| crystal | symmetry | case | functional | result | expt. |
|---|---|---|---|---|---|
| Sr2Ga3Al4Ge | P-4m2 | - | r2SCAN | interband ε2 (0.5 eV) 30; interband ε2 (0.75 eV) 23; interband ε2 (1 eV) 19; interband ε2 (1.25 eV) 17; interband ε2 (1.5 eV) 19; interband ε2 (2 eV) 27 | - |
| VTiB₄ | P6/mmm | - | r2SCAN | quadrupole coupling size (V) 0.747 MHz; highest NQR line (V) 0.160 MHz; field gradient Vzz (B) 0.29 ×10²¹ V/m²; field gradient's asymmetry (B) 0.00; quadrupole coupling size (B) 0.283 MHz; highest NQR line (B) 0.141 MHz | - |
| Ge₃As₆S | C2/m | - | r2SCAN+rVV10 | formation energy -0.09 eV per atom | - |
| Au₅Cs₈I | I4̄ | - | r2SCAN | volume 46.8 Å³ per atom | - |
| C13H16N6O | P-1 | - | r2SCAN+rVV10 shifted to the HSE06 gap | refractive index at long wavelengths 1.77; electronic permittivity 3.14; refractive index at 589 nm 1.82; birefringence at long wavelengths 0.292; birefringence at 589 nm 0.340; Abbe number 23 | - |
| Au₅Ag₅Mg₂ | C2/m | - | r2SCAN | field gradient Vzz (Mg) 0.45 ×10²¹ V/m²; field gradient's asymmetry (Mg) 0.18; quadrupole coupling size (Mg) 2.16 MHz; highest NQR line (Mg) 0.643 MHz | - |
| Nb₄SrO₆ | P4/mmm | - | the RPA on formation and cohesion (on r2SCAN's orbitals) | cohesive energy by the RPA 6.58 eV per atom; formation energy by the RPA -2.57 eV per atom | - |
| ordered BaIn₁.₅Ga₂.₅ | P4̄m2 | - | r2SCAN | width of hyperbolic range 0.00 eV; mean interband ε2 from 800 to 2500 nm 33 | - |
| ZnTe | Im-3 | start: HSE06 | GW (G0W0 from HSE06) | calculated band gap 3.26 eV | ZnTe (cubic, F-43m): band gap 2.2 eV (298 K) |
| TcHg₂Cl₈ | C2/m | - | r2SCAN+rVV10 | formation energy -0.90 eV per atom | - |
| CoMn₂S₂O₄ | Cm | +1.6% uniaxial strain along [010] | HISS | calculated band gap 0.00 eV | - |
| BiGe₂Te₄ | Cmcm | - | r2SCAN+rVV10 | mean Bader basin volume (Bi) 27.8 Å³; mean Bader basin volume (Ge) 19.0 Å³; mean Bader basin volume (Te) 34.2 Å³ | - |
| 4H-BaMnO3 | P63/mmc | at 600 K | r2SCAN+U | lattice thermal conductivity 3.4 W/(m K); isotopically pure lattice thermal conductivity 3.4 W/(m K); lattice thermal conductivity in 100 nm grains 2.7 W/(m K); lattice thermal diffusivity 1.1 mm²/s; isochoric heat capacity 3.04 MJ/(m³ K); heat capacity weighted anharmonic linewidth percent of frequency 3.2 | - |
| ordered Ba₀.₇₅Ca₀.₂₅Te | P2/c | - | r2SCAN+rVV10 | electron density of states mass 0.86 m_e; effective density of conduction states at 300 K 2e+19 per cm³; distance to the next conduction band 0.00 eV; hole mass 0.67 m_e; hole density of states mass 1.2 m_e; effective density of valence states at 300 K 3.2e+19 per cm³ | - |
| tungsten(VI) oxide | Cmcm | - | r2SCAN with spin–orbit coupling | undoped Seebeck coefficient (a, 900 K) -359 μV/K; undoped Seebeck coefficient (b, 900 K) -332 μV/K; undoped Seebeck coefficient (c, 900 K) -776 μV/K | - |
| MgKSbCl₆ | P312 | - | HISS | calculated band gap 4.63 eV | - |